Simulation summary

We ran GGA-PBE on TaV (Pm-3m) and found that its volume of the unit cell (2 atoms) is 31.85 Å³. When Rh7Sb6U4 (Im-3m) is calculated with GGA-PBE, the unit cell volume is 690.5 Å³, the number of formula units Z is 2 and the volume per atom is 20.31 Å³. We ran MACE-MPA-0 (machine-learned potential) on Fe14CoNi (I4/mmm) and found that its cell volume is 378.3 Å³ and its number of formula units Z is 2. When AuPt3Zn4 (P4/mmm) is calculated with r²SCAN, the cell volume V is 116.4 Å³ and the number of atoms in the cell is 8.